Formula; Symmetry; System; Theory; Remark; Result; observed
CsCdAs; No. 12; -; TASK; doubtful; harmonic mean of the directional hole effective masses 0.530 mₑ; -
Pt14CuGe; R3m; -; PBEsol; -; "shear modulus G 63 GPa; Young's modulus 175 GPa"; -
Sr₃Pd₄Si₂; No. 12; -; r2SCAN; metallic, and in good metals electrons carry most of the heat; "bulk modulus divided by modulus of rigidity 3.07; longitudinal acoustic velocity 3.77 km/s; S-wave velocity VS 1.80 km/s; average elastic wave velocity vm 2.02 km/s; Debye temperature (ΘD) 211 K; minimum lattice thermal conductivity κ_min 0.51 W/(m·K)"; -
Li2Mg2TlGaO6; C2; +1.5% biaxial strain in the (001) plane, other dimensions held; r2SCAN; -; "mean nearest-neighbour distance 2.070 Å; minimum first-shell coordination distance d_min of Li 2.095 Å; maximum distance from Li to its first-shell neighbors 2.385 Å"; -
Hf3Si2; P4/mbm; -; Meep, on r2SCAN; -; "dense-line contrast of the mask 95.4 %; mask-induced best-focus difference between two pitches 5.2 nm"; -
HfTiPd₁₄; No. 123; -; r2SCAN; -; "ε″ (interband, 3 eV) 17; ε″ (interband, 5 eV) 6.1"; -
La₄IrTeS₂; No. 10; -; r2SCAN+rVV10; -; "CIE 1976 lightness 59; CIELAB red-green coordinate a* -5; b* coordinate in CIELAB colour space -7; C*ab 9"; -
Fe-langasite Sr₃Fe₃Si₂NbO₁₄; -; -; BEEF-vdW; not the ground state; "computed largest energy gap near the Fermi level 0.862 eV; computed HOMO-LUMO gap 0.862 eV"; -
theta-Al2O3; C2/m; vacancy of Al next to interstitial H; HSE06; v_Al–H_i(-4) may not be converged; M_tot (q = -4) 0 μ_B; -
MnCo₃; No. 225; -; r2SCAN; -; "3d-projected electron count per Mn site in the occupied bands 5.8; centroid of the occupied Mn 3d PDOS (EF = 0) -2.40 eV; 3d-projected electron count per Co site in the occupied bands 7.7; centroid of the occupied Co 3d PDOS (EF = 0) -3.00 eV"; -
CaF₂; No. 225; -; r2SCAN; -; E_f -4.25 eV per atom; formation enthalpy -1228 kJ/mol (298 K)
Hf2MoIn; P4/mmm; at 4 GPa; HSE06; -; wavenumber of the lowest-lying optical phonon at the Brillouin zone centre (negative if imaginary) 91.14 cm-1; -